DFT results

Ca3InN in Pm-3m by DFT-LDA => unit cell volume 112.5 Å³, number of formula units Z 1
CuHg2AlSe4 in I-42m by r2SCANh => unit cell volume (Z = 2) 402.9 Å³
LiRu3C in Pm-3m, #221 by SevenNet-l3i5 (machine-learned potential) => volume of the unit cell (5 atoms) 63.96 Å³
BaCu2SiSe2Te2 in C2, #5 by r2SCAN+D3(BJ)-ATM => unit-cell volume 432.2 Å³, number of formula units Z 2
HfCoGe in Pnma by r²SCAN => volume of the conventional unit cell (Z = 4) 181.0 Å³, volume per atom 15.08 Å³
In5P2N2Sb in C2, #5 by MACE-MPA-0 (machine-learned potential) => conventional cell volume 458.5 Å³, number of formula units Z 2
AuCoO2 in P6_3/mmc, #194 by PET-OMat-S (machine-learned potential) => unit cell volume (8 atoms) 89.61 Å³
diberyllium carbide in Fm-3m, #225 by GGA-PBEsol => unit cell volume 80.07 Å³, number of formula units Z 4, volume per atom 6.672 Å³
Ta3Al2C in P4_132, #213 by r²SCAN => unit cell volume (24 atoms) 351.1 Å³
Pt5Zn in P4/mmm by r2SCAN+SOC => volume of the unit cell 89.54 Å³, number of formula units Z 1
InGa2Al3P6 in Cm, #8 by PET-MAD-S 1.6 (machine-learned potential) => cell volume V 510.1 Å³, number of atoms in the cell 24
W4S3Te5 in Pm, #6 by r2SCAN+D3(BJ) => unit cell volume 286.9 Å³, number of formula units Z 1